DFT results

* La2Ni4GeSb3 in P-4m2: r²SCAN energy above the convex hull 13 meV/atom, atomisation energy per atom 4.55 eV per atom, density of states at the Fermi level 0.49 per eV per atom, Sommerfeld constant without mass enhancement 11.4 mJ/(mol K²), crystallographic density D_x 8.13 g/cm3, spin-orbit-corrected formation energy per atom -0.748 eV per atom
* La2Cu5Ge3 in Ibam: r²SCAN energy above the convex hull 51 meV/atom, atomisation energy per atom 4.37 eV per atom, density of states at the Fermi level 0.48 per eV per atom, Sommerfeld constant without mass enhancement 11.4 mJ/(mol K²), crystallographic density D_x 7.58 g/cm3
* La2Fe12Si7 in P-6: r²SCAN energy above the convex hull 130 meV/atom, atomisation energy per atom 4.83 eV per atom, density of states at the Fermi level 0.64 per eV per atom, Sommerfeld constant without mass enhancement 31.7 mJ/(mol K²), crystallographic density D_x 6.44 g/cm3
* Pd6InAl in P4/mmm: r²SCAN energy above the convex hull 41 meV/atom, atomisation energy per atom 4.36 eV per atom, density of states at the Fermi level 0.74 per eV per atom, Sommerfeld constant without mass enhancement 13.92 mJ/(mol K²), crystallographic density D_x 10.62 g/cm3
* AgAu2Al2 in P4/mbm: r²SCAN energy above the convex hull 112 meV/atom, atomisation energy per atom 3.60 eV per atom, density of states at the Fermi level 0.28 per eV per atom, Sommerfeld constant without mass enhancement 3.25 mJ/(mol K²), crystallographic density D_x 10.89 g/cm3, spin-orbit-corrected formation energy per atom -0.242 eV per atom
* Mg3Zr5 in Cmmm: r²SCAN energy above the convex hull 88 meV/atom, atomisation energy per atom 4.13 eV per atom, density of states at the Fermi level 1.05 per eV per atom, Sommerfeld constant without mass enhancement 19.68 mJ/(mol K²), crystallographic density D_x 4.90 g/cm3
* Co4Ni7Pt in P-1: r²SCAN energy above the convex hull 23 meV/atom, atomisation energy per atom 4.79 eV per atom, density of states at the Fermi level 0.84 per eV per atom, Sommerfeld constant without mass enhancement 23.6 mJ/(mol K²), crystallographic density D_x 10.52 g/cm3, spin-orbit-corrected formation energy per atom -0.024 eV per atom
* Ca2MnIr4P3 in P-4m2: r²SCAN energy above the convex hull 64 meV/atom, atomisation energy per atom 5.49 eV per atom, density of states at the Fermi level 0.35 per eV per atom, Sommerfeld constant without mass enhancement 8.2 mJ/(mol K²), crystallographic density D_x 10.2 g/cm3, spin-orbit-corrected formation energy per atom -0.867 eV per atom
* Ir3PtGe6 in R3: r²SCAN energy above the convex hull 93 meV/atom, atomisation energy per atom 5.28 eV per atom, density of states at the Fermi level 0.46 per eV per atom, Sommerfeld constant without mass enhancement 10.9 mJ/(mol K²), crystallographic density D_x 10.98 g/cm3, spin-orbit-corrected formation energy per atom -0.238 eV per atom
* Sc8FeAg2 in C2/m: r²SCAN energy above the convex hull 29 meV/atom, atomisation energy per atom 3.97 eV per atom, density of states at the Fermi level 0.42 per eV per atom, Sommerfeld constant without mass enhancement 10.9 mJ/(mol K²), crystallographic density D_x 4.49 g/cm3
* Ag3TeSe in R-3m: r2SCAN+rVV10 energy above the convex hull 169 meV/atom, atomisation energy per atom 2.87 eV per atom, density of states at the Fermi level 0.012 per eV per atom, Sommerfeld constant without mass enhancement 0.15 mJ/(mol K²), crystallographic density D_x 6.47 g/cm3, spin-orbit-corrected formation energy per atom 0.076 eV per atom
* Ti4NbBi4 in I4/m: r²SCAN energy above the convex hull 0.0 meV/atom, atomisation energy per atom 4.06 eV per atom, density of states at the Fermi level 0.66 per eV per atom, Sommerfeld constant without mass enhancement 14.04 mJ/(mol K²), crystallographic density D_x 8.84 g/cm3, spin-orbit-corrected formation energy per atom -0.213 eV per atom
* RhIr3 in Cmmm: r²SCAN energy above the convex hull 5 meV/atom, atomisation energy per atom 6.72 eV per atom, density of states at the Fermi level 0.96 per eV per atom, Sommerfeld constant without mass enhancement 9.04 mJ/(mol K²), crystallographic density D_x 20.04 g/cm3, spin-orbit-corrected formation energy per atom -0.025 eV per atom
* Mg4TaNb3N8 in R-3m: r²SCAN energy above the convex hull 105 meV/atom, atomisation energy per atom 5.76 eV per atom, density of states at the Fermi level 0.30 per eV per atom, Sommerfeld constant without mass enhancement 11.4 mJ/(mol K²), crystallographic density D_x 6.66 g/cm3, spin-orbit-corrected formation energy per atom -1.236 eV per atom
* MnCu4Au in Pmmm: r²SCAN energy above the convex hull 95 meV/atom, atomisation energy per atom 3.73 eV per atom, density of states at the Fermi level 0.33 per eV per atom, Sommerfeld constant without mass enhancement 4.62 mJ/(mol K²), crystallographic density D_x 10.68 g/cm3, spin-orbit-corrected formation energy per atom -0.025 eV per atom
* Y2In3Sn in Pmm2: r²SCAN energy above the convex hull 142 meV/atom, atomisation energy per atom 3.61 eV per atom, density of states at the Fermi level 0.34 per eV per atom, Sommerfeld constant without mass enhancement 4.86 mJ/(mol K²), crystallographic density D_x 6.96 g/cm3, spin-orbit-corrected formation energy per atom -0.498 eV per atom
* Ti2NiPdAu2Al2 in P-4m2: r²SCAN energy above the convex hull 95 meV/atom, atomisation energy per atom 4.57 eV per atom, density of states at the Fermi level 0.58 per eV per atom, Sommerfeld constant without mass enhancement 10.88 mJ/(mol K²), crystallographic density D_x 9.72 g/cm3, spin-orbit-corrected formation energy per atom -0.572 eV per atom
* MgSc4S5 in I4/m: r²SCAN energy above the convex hull 49 meV/atom, atomisation energy per atom 5.24 eV per atom, density of states at the Fermi level 0.45 per eV per atom, Sommerfeld constant without mass enhancement 10.6 mJ/(mol K²), crystallographic density D_x 3.42 g/cm3
* Tl3Mg2SbTe6 in C2/m: r2SCAN+rVV10 energy above the convex hull 45 meV/atom, atomisation energy per atom 2.85 eV per atom, density of states at the Fermi level 0.49 per eV per atom, Sommerfeld constant without mass enhancement 13.8 mJ/(mol K²), crystallographic density D_x 7.04 g/cm3, spin-orbit-corrected formation energy per atom -0.454 eV per atom
* In3Ga13 in Pmm2: r²SCAN energy above the convex hull 89 meV/atom, atomisation energy per atom 2.67 eV per atom, density of states at the Fermi level 0.37 per eV per atom, Sommerfeld constant without mass enhancement 14.1 mJ/(mol K²), crystallographic density D_x 6.52 g/cm3
* Cu2ZnGeTe3S in Cm: r2SCAN+rVV10 energy above the convex hull 61 meV/atom, atomisation energy per atom 3.34 eV per atom, density of states at the Fermi level 0.013 per eV per atom, Sommerfeld constant without mass enhancement 0.24 mJ/(mol K²), crystallographic density D_x 5.78 g/cm3, spin-orbit-corrected formation energy per atom -0.262 eV per atom
* Hf3NiPd3As4 in Pm: r²SCAN energy above the convex hull 15 meV/atom, atomisation energy per atom 5.14 eV per atom, density of states at the Fermi level 0.08 per eV per atom, Sommerfeld constant without mass enhancement 2.1 mJ/(mol K²), crystallographic density D_x 10.49 g/cm3, spin-orbit-corrected formation energy per atom -0.819 eV per atom
* La2GaSi2 in Immm: r²SCAN energy above the convex hull 134 meV/atom, atomisation energy per atom 4.68 eV per atom, density of states at the Fermi level 0.62 per eV per atom, Sommerfeld constant without mass enhancement 7.35 mJ/(mol K²), crystallographic density D_x 5.65 g/cm3
* Ba6In2N in Fm-3m: r²SCAN energy above the convex hull 1 meV/atom, atomisation energy per atom 2.92 eV per atom, density of states at the Fermi level 0.65 per eV per atom, Sommerfeld constant without mass enhancement 13.86 mJ/(mol K²), crystallographic density D_x 4.89 g/cm3